First-principles data

r2SCAN+rVV10 gives EuAtCl (space group Pnma) a site-projected magnetic moment of Eu of 6.90 μB and a site-projected magnetic moment of At of -0.04 μB.
r2SCAN + SOC gives TiNbVMo (space group No. 216) an anisotropy constant K of 0.052 MJ/m³ and a magneto-crystalline anisotropy energy E_MCA of 0.021 meV per magnetic atom.
DFT-PBEsol gives HgZn5Se6 (space group No. 156) (remark: doubtful: the gap is so narrow that the bands may be inverted) an electron band mass of 0.05 m_e.
DFT (r2SCAN) predicts that a neutral missing copper atom (v_{Cu}) in LaPdCuZn (space group No. 160) (32-site supercell) has an avg. 1NN radial relaxation around the defect (+ outward, − inward) of -0.002 Å and a displacement d_max of the most displaced host atom of 0.154 Å.
hybrid DFT (HSE06) gives marcasite-type cobalt dinitride a net magnetization of 0.2 μB/atom.
r2SCAN+U predicts that LiMn2(P2O7)2 (space group No. 1) has an electron band mass of 2.10 m_e.
SCAN gives Cu2ZnSiSe2Te2 (space group No. 42) a calculated Eg (direct) of 0.387 eV.
DD-RSH-CAM predicts that a missing oxygen atom (v_{O}) in double perovskite Ba2ScTaO6 (space group No. 225) (remark: further charges may be stable) has a double donor level (2+/1+) above Ev of 3.96 eV, a double donor level (2+/1+) below Ec of 1.88 eV, a donor level (1+/0) above Ev of 4.90 eV and a donor level (1+/0) below Ec of 0.94 eV.
DFT (r2SCAN) gives SrRuZnP (space group No. 129) an absorptive part of the interband relative permittivity at 3 eV of 7.5 and an absorptive part of the interband relative permittivity at 5 eV of 5.6.
r2SCAN+rVV10 gives Ba2HfTe4 (space group No. 11) an electron band mass of 0.79 m_e.
r2SCAN + SOC gives Tc2P3 (space group No. 12) (remark: The undoped crystal's own electrons and holes change the coefficient by 10 μV/K or more up to 10²¹ per cm³ at 300 K, up to 10²¹ at 600 K and up to 10²¹ at 900 K, and the second set's often at heavier doping and lower temperature too. Those values hang on the overlap, and on giving electrons and holes the same relaxation time. r2SCAN can close a real gap. HSE06 gives these bands no gap) a relaxation-time-normalized electrical conductivity of the undoped crystal at room temperature of 130 ×10¹⁸ per Ω m s, a relaxation-time-normalized electrical conductivity of the undoped crystal at 600 K of 130 ×10¹⁸ per Ω m s and a relaxation-time-normalized electrical conductivity of the undoped crystal at 900 K of 130 ×10¹⁸ per Ω m s.
r2SCAN + SOC predicts that free carriers (electrons) in In2SiS3 (space group No. 2) has a max. power factor/τ (T = 300 K) of 13 ×10¹⁰ W/(m K² s), a max. power factor/τ (T = 600 K) of 32 ×10¹⁰ W/(m K² s) and a max. power factor/τ (T = 900 K) of 41 ×10¹⁰ W/(m K² s).
DFT (r2SCAN) gives α-Ba2ZrF8 a calculated density of 5.31 g/cc, an energy above the lowest-energy combination of other phases of -22 meV atom⁻¹ and a cohesion energy of 5.74 eV atom⁻¹.
r2SCAN+rVV10 gives BiCu2Se3 (space group No. 12) a DOS at EF with SOC of 0.64 per eV per atom.
DFT (r2SCAN) gives LaZnSbO (space group No. 129) an oxygen electric field gradient (Vzz) of 0.076 ×10²¹ V/m², a ηQ(O) of 0.00, a magnitude of CQ(O) of 0.047 MHz and a highest ν_NQR(O) of 0.014 MHz.
hybrid DFT (HSE06) gives MnSbS2Cl (space group No. 12) a calculated VBM–CBM gap of 2.3 eV.
hybrid DFT (HSE06) gives the (100) face of zinc monoarsenide (ZnAs) (space group No. 61) (As-terminated, with Zn beneath, from the bulk band edges) an E_vac − E_VBM of 5.2 eV.
DFT (r2SCAN) gives CuCdCr4S8 (space group No. 216) a formation energy per atom of -0.9 eV atom⁻¹.
r2SCAN+U shifted to the HSE06 gap predicts that potassium red bronze (KMo3O9) has a calculated onset energy in excess of the band gap Eg of 0.02 eV, an optical absorption edge at 10 μm⁻¹ (direct transitions only) of 1.12 eV and an ideal solar conversion efficiency of a 0.5 micron thick PV cell without phonon-assisted absorption of 32.1 %.
r2SCAN with HSE06 band edges predicts that a missing arsenic atom (v_{As}) in Be2GeSiAs4 (space group No. 82) has an E_ZPL (hole capture, initial charge -1) of 0.89 eV, a reorganisation energy λ for hole capture by a centre of charge -1 of 0.18 eV, an average vibrational quantum for hole capture by a center of charge -1 of 29 meV, a lower bound on the Huang–Rhys factor S for hole capture in charge state -1 of 6.2, a classical activation energy for non-radiative capture of a hole by the defect with charge -1 of 0.70 eV and a free-to-bound emission peak (radiative hole capture, initial q = -1) of 0.71 eV.
DFT (r2SCAN) gives K2Cu(SeO4)2 (space group No. 2) a hole effective mass along the a axis of 4.0 m_e.
r2SCAN+rVV10 predicts that Ba5Bi2OTe (space group No. 123) has an electron band mass of 0.28 m_e.
DFT (r2SCAN) gives La2MgPt3Zn4 (space group No. 115) a calculated Eg^SOC of 0.00 eV.
DFT (r2SCAN) predicts that TbB2C2 (space group P4/mbm) has a Drude plasma energy ħΩ_p of 5.28 eV, an rms band velocity at the Fermi level of 7.86 ×10⁵ m/s, a ρ0 × λ of 15.0 ×10⁻¹⁶ Ω m², a min. plasma freq. of 5.23 eV, a maximum plasma energy ħω_p of 5.30 eV and a figure of merit ρλ along the optimal transport axis of 14.0 ×10⁻¹⁶ Ω m².